First-principles data

compound, space group, theory, result
open-framework Si (Si24), Cmcm, SevenNet-0 (machine-learned potential), unit cell volume (24 atoms) 528.4 Å³; volume per atom 22.01 Å³
Na2In2GeS6, "Cc, No. 9", revPBE, volume of the conventional unit cell (Z = 4) 1237 Å³
Nb4Mn2In5, "P2/m, No. 10", r²SCAN, unit cell volume 207.4 Å³; number of formula units Z 1
Pr4Ni7Si6, "Im-3m, No. 229", GGA-PBE, cell volume V 577.7 Å³; number of atoms in the cell 34
YIrP, "P-62m, No. 189", r²SCAN, volume of the conventional unit cell 152.7 Å³; number of atoms in the cell 9
lithium bismuthate (LiBiO3), "R-3, No. 148", MACE-MPA-0 (machine-learned potential), "volume of the conventional unit cell (hexagonal axes, 30 atoms) 390.2 Å³"
TaVN, "P4/nmm, No. 129", PET-OMAD-S (machine-learned potential), cell volume V (6 atoms) 68.00 Å³
barium vanadium sulfide (BaVS3), "Pm-3m, No. 221", GGA-PBEsol, unit cell volume (Z = 1) 102.0 Å³
Si7C, "I-42m, No. 121", PET-OMat-S (machine-learned potential), unit-cell volume 277.8 Å³; number of formula units Z 2
Ge3C, "P-6m2, No. 187", PET-OMat-S (machine-learned potential), unit cell volume 144.8 Å³; number of atoms in the cell 8; volume per atom 18.10 Å³
YCu2Ga2, "P4/nmm, No. 129", PET-OMat-S (machine-learned potential), conventional cell volume 171.8 Å³; number of atoms in the cell 10; volume per atom 17.18 Å³
Eu2Pt3Si5, Ibam, r²SCAN, cell volume V (Z = 4) 703.2 Å³; volume per atom 17.58 Å³
Ba3ZnP2S, "P4/mmm, No. 123", MACE-MPA-0 (machine-learned potential), cell volume 236.7 Å³; number of formula units Z 1
calcite-type cobalt(II) carbonate, -, r²SCAN, "unit cell volume (hexagonal axes, 30 atoms) 277.5 Å³; volume per atom 9.250 Å³"
Mg3IrAu2, "P4/mmm, No. 123", r²SCAN, volume of the unit cell (Z = 1) 99.14 Å³; volume per atom 16.52 Å³
K3AgCO3, "P6_3/mmc, No. 194", r²SCAN, unit-cell volume 427.5 Å³; number of formula units Z 2; volume per atom 26.72 Å³
Ta14S29, "P1, No. 1", r²SCAN+rVV10, cell volume V (Z = 1) 884.5 Å³
magnesium sulphide (MgS), "P6_3mc, No. 186", PET-MAD-S 1.6 (machine-learned potential), conventional cell volume 363.3 Å³; number of atoms in the cell 16
strontium selenide (SrSe), "P6_3/mmc, No. 194", GGA-PBEsol, cell volume V 121.1 Å³; number of formula units Z 2
ordered TiGe0.5Si1.5, "P2/c, No. 13", PET-OMAD-S (machine-learned potential), cell volume V (12 atoms) 170.5 Å³
Rb2ZrClBr5, "I4mm, No. 107", r²SCAN+rVV10+SOC, unit cell volume 581.9 Å³; number of atoms in the cell 18; volume per atom 32.33 Å³
Ca8Gd15AuO32, "Cm, No. 8", r²SCAN, unit cell volume 1848 Å³; number of formula units Z 2
Cs2AuBi, Cmcm, r²SCAN+rVV10, unit cell volume (16 atoms) 681.1 Å³; volume per atom 42.57 Å³
alpha-magnesium dichloride, "R-3m, No. 166", PBEsol+D3, cell volume (hexagonal axes) 192.1 Å³; number of formula units Z 3
MoNbV2C3, "R3m, No. 160", MACE-MPA-0 (machine-learned potential), cell volume (hexagonal axes) 229.7 Å³; number of formula units Z 3
TaNbVSi6, "P2, No. 3", HSE, unit cell volume (Z = 1) 124.1 Å³
TiWC2, P63/mmc, r²SCAN, volume of the unit cell (16 atoms) 162.7 Å³
FeB-type zirconium monogermanide, -, r²SCAN, volume of the unit cell (8 atoms) 150.5 Å³
LiPdH, "P4/mmm, No. 123", r²SCAN, conventional cell volume (Z = 1) 30.27 Å³
C14H24Pb2, "C2/m, No. 12", r²SCAN+D3(BJ), volume of the conventional unit cell (Z = 2) 866.3 Å³
In2AsSb, "C222, No. 21", GGA-PBE, unit cell volume 206.2 Å³; number of formula units Z 2; volume per atom 25.78 Å³
Ti2FeIr2CuGa2, "P-4m2, No. 115", HSE, unit cell volume 108.5 Å³; number of formula units Z 1